Simulation summary

Within r2SCAN meta-GGA, Sc₂PS (P4/mmm, #123) is found to have an electrical resistivity at 300 K of 16.6 μΩ cm.
Within HSE06 hybrid DFT, K₂NiP₂ (Cmcm, #63) is found to have a calculated minimum direct band gap of 1.87 eV and a calculated E_g (with SOC) of 1.85 eV.